Calculations on Al₈As₆PSb (R3m, No. 160) with PBEsol yield a lowest optical phonon at the zone centre (negative if imaginary) of 33.66 cm⁻¹. Calculations on titanium(IV) oxide (P3₁21, No. 152) with r2SCAN yield a gap slope with pressure of 118 meV/GPa, a calculated gap slope with log volume of -0.93 eV, a calculated least direct gap slope with log volume of -0.93 eV and a hydrostatic bulk modulus of 7.9 GPa. When TiO2 (rutile, P42/mnm) is measured, the pressure slope of the gap is 11.7 meV/GPa (298 K, direct forbidden edge) and the bulk modulus is 210 GPa (298 K). Calculations on Nb₂O₄Ti (P-1, No. 2) with r2SCAN yield a net moment of 0.00 μB per atom. Calculations on Sb on In's site in InAl4Sb5 (Imm2) (in the growth that favours it most) with r²SCAN+rVV10 with HSE06 band edges yield a formation energy with Fermi level at valence band top (charge -4) of 8.19 eV. Calculations on C23H27N3O3S (P1) with r²SCAN+rVV10 yield a field gradient Vzz (S) of -0.49 ×10²¹ V/m², a field gradient's asymmetry (S) of 0.72, a quadrupole coupling size (S) of 0.830 MHz and a highest NQR line (S) of 0.449 MHz. With r2SCAN, we obtain for IrMoTi₃ (Cmcm, No. 63) a mean Bader charge (Ti) of 1.13 e, a mean Bader charge (Mo) of -0.92 e and a mean Bader charge (Ir) of -2.46 e. Calculations on CsPo₄Rb₂Ta (I-42m, No. 121) with r²SCAN+rVV10 yield a cohesive energy of 3.27 eV/atom, a density of 6.02 g/cm³ and a formation energy with spin-orbit coupling of -0.634 eV/atom. Calculations on a (100) slab of LaPPd₂Sb (P4/nmm, No. 129) (top layer LaPPd2Sb, then LaPPd2Sb) with r2SCAN yield an outer atoms move out from slab middle (La) of -0.24 Å, an outer atoms move out from slab middle (Sb) of 0.26 Å and an outer atoms move out from slab middle (P) of 0.11 Å.